First-principles data

When Mg3TiRh4 (P4/mmm) is calculated with HSE, the computed bandgap energy is 0.0 eV. We ran HSE on Ba3IrCl2 (C2/m) and found that its computed bandgap energy is 0.0 eV.